DFT results

We ran DFT-r2SCAN on La2Ru3Ir in R-3m and found that its NN Ru–Ru separation is 2.66 Å, its closest Ru–Ir contact distance is 2.77 Å and its closest La–Ir contact distance is 3.14 Å. We ran DFT-r2SCAN on Mo3Si5 in P4/mmm and found that its E_form is -0.33 eV/atom. We ran DFT-r2SCAN on NaMoO2(AsO4) in Pca21 and found that its E_hull is 0.0 meV/atom, its energy of cohesion is 4.80 eV/atom and its density is 3.85 g/cc. We ran PBEsol+D3 on Rb2PbBr4 in C2/m (remark: doubtful: it includes the strain energy of another functional's geometry) and found that its E_form is -1.64 eV/atom. When Fe2Pd3Cu in P4/mmm is calculated with r2SCAN+rVV10, the E_form is -0.13 eV/atom. We ran r2SCAN+U on CoFeO3 in Pnma and found that its E_form is -1.36 eV/atom. When Cd2OS in Cmc21 is calculated with DFT-r2SCAN, the phonon contribution to the Helmholtz free energy (T = 50 K) is 37 meV/atom, the phonon contribution to the Helmholtz free energy (T = 100 K) is 32 meV/atom, the phonon contribution to the Helmholtz free energy (T = 200 K) is 12 meV/atom, the phonon contribution to the Helmholtz free energy (T = 298 K) is -18 meV/atom, the phonon contribution to the Helmholtz free energy (T = 600 K) is -152 meV/atom and the phonon contribution to the Helmholtz free energy (T = 1000 K) is -387 meV/atom. When K3Cr(AsO4)2 in P-3m1 is calculated with r2SCAN+U, the valence-band separation Ev1 − Ev2 within the VBM spin channel is 0.09 eV. When TaMo3Rh2Co2 in Fmm2 is calculated with PET-OMat-S (machine-learned potential), the mean atomic volume is 14.2 A^3/atom. When LaGdNi4Ga2 in P-6m2 (at 8 GPa) is calculated with DFT-HSE06, the total magnetic moment per atom is 0.90 Bohr magnetons per atom. When PbS in P63/mmc is calculated with r2SCAN+rVV10, the electric field gradient Vzz at Pb is 2.38 ×10²¹ V/m², the lead electric field gradient (EFG) asymmetry parameter is 0.00, the electric field gradient Vzz at S is -0.84 ×10²¹ V/m², the sulfur electric field gradient (EFG) asymmetry parameter is 0.00, the S NQCC (absolute value) is 1.40 MHz and the position of the highest-frequency peak in the sulfur NQR spectrum is 0.702 MHz. When P on S's site in Ba2TiS4 in P21/m (site 2e at 0.63 0.25 0.95) is calculated with r2SCAN+rVV10 with HSE06 band edges, the (+3/+1) thermodynamic transition level above the valence band edge is 0.65 eV, the (+3/+1) thermodynamic transition level below the conduction band edge is 2.66 eV, the (+1/-1) thermodynamic transition level above the valence band edge is 1.52 eV and the (+1/-1) thermodynamic transition level below the conduction band edge is 1.78 eV. We ran rSCAN on NbMn4In in F-43m and found that its total magnetic moment per atom is 2.26 Bohr magnetons per atom. We ran DFT-r2SCAN on RuSi in Pnma and found that its density of states at the Fermi level is 0.64 per eV per atom. When Mg2Ir5SnB2 in P4/mbm is calculated with DFT-r2SCAN, the ε2^inter(3 eV) is 13 and the ε2^inter(5 eV) is 9.2. When ScRuB4 in Cmmm is calculated with DFT-r2SCAN, the total magnetic moment per atom is 0.00 Bohr magnetons per atom. We ran DFT-r2SCAN on ScHf2Zn9 in R-3m and found that its electric field gradient Vzz at Sc is -0.57 ×10²¹ V/m², its scandium electric field gradient (EFG) asymmetry parameter is 0.00, its Sc NQCC (absolute value) is 3.02 MHz, its position of the highest-frequency peak in the scandium NQR spectrum is 0.646 MHz, its electric field gradient Vzz at Hf is 8.51 ×10²¹ V/m² and its hafnium electric field gradient (EFG) asymmetry parameter is 0.00. We ran HSE06+SOC on holes in CoAuS2 in P63/mmc and found that its thermoelectric power (TEP) at 300 K with doping of 1e+18 per cubic centimetre is 433 μV/K and its thermoelectric power (TEP) at 300 K with doping of 1e+19 per cubic centimetre is 243 μV/K. When Hg-site Co in HgBeSe2 in I-42d is calculated with r2SCAN with HSE06 band edges, the (0/-1) thermodynamic transition level above the valence band edge is 1.85 eV and the (0/-1) thermodynamic transition level below the conduction band edge is 0.01 eV. When Ba2CaFeV2F14 in C2/c is calculated with r2SCAN+U, the Fe local moment is 3.42 Bohr magnetons and the V local moment is -1.51 Bohr magnetons. When MgPd5Ga in P4/mmm is calculated with DFT-r2SCAN (remark: metallic, and in good metals electrons carry most of the heat), the bulk modulus divided by modulus of rigidity is 4.08, the longitudinal speed of sound is 4.47 km s⁻¹, the transverse acoustic velocity is 1.92 km s⁻¹, the average sound speed v_avg is 2.17 km s⁻¹, the ΘD is 257 K and the amorphous limit of the lattice thermal conductivity is 0.73 W/m·K. We ran DFT-HSE06 on LiSrP3O9(001) in P-1 (terminated by O over O and Sr, from the bulk band edges) and found that its surface IP is 9.08 eV. When Ta2WSe6 in C2/m is calculated with r2SCAN+rVV10, the modulus of rigidity (G) is 24.9 GPa, the modulus of elasticity in tension is 62.7 GPa, the Poisson's ratio (μ) is 0.26, the density is 8.55 g/cc, the bulk modulus B is 36.9 GPa and the A^U is 4.5. We ran DFT-r2SCAN on Rb2CuBr3Cl in Amm2 (remark: not the ground state) and found that its lowest zone-center optical phonon frequency (negative if imaginary) is 41.68 cm^-1. We ran DFT-r2SCAN on ZnHfO3 in R3c and found that its length of lattice vector a is 5.282 Å, its cell parameter along the c axis is 14.33 Å, its density is 8.399 g/cc and its mean NN distance is 2.002 Å. We ran DFT-r2SCAN on MnNiRhGe in I-4m2 and found that its density is 9.28 g/cc. We ran r2SCAN+U on Na2MnO2 in C2/c and found that its total magnetic moment per atom is 0.00 Bohr magnetons per atom. We ran DFT-HSE06 on CaGa2Sb2O7 in R32 and found that its lowest zone-center optical phonon frequency (negative if imaginary) is 42.99 cm^-1. When Y5AuTe4 in I4/m is calculated with r2SCAN+rVV10, the reflectivity at 450 nm is 26 %, the reflectivity at 550 nm is 30 %, the reflectivity at 633 nm is 36 % and the reflectivity at 650 nm is 37 %. We ran r2SCAN+rVV10 on C3H11N6O3PS2 in P-1 and found that its electron density-of-states effective mass is 8.1 m_0, its effective conduction band density of states (300 K) is 5.8e+20 cm⁻³, its energy separation to the next conduction band is 0.07 eV, its effective mass of a hole (m*h) is 9.7 m_0, its hole density-of-states effective mass is 8.2 m_0 and its effective density of states in the valence band at 300 K is 5.9e+20 cm⁻³. When LaMgZnAl in F-43m is calculated with DFT-r2SCAN, the density of states at the Fermi level is 0.30 per eV per atom. When Fr2AgAlF6 in Fm-3m is calculated with DFT-r2SCAN, the mean Bader basin volume V_Bader of Fr is 33.3 Å3, the mean Bader basin volume V_Bader of Ag is 19.9 Å3, the mean Bader basin volume V_Bader of Al is 3.1 Å3 and the mean Bader basin volume V_Bader of F is 13.6 Å3.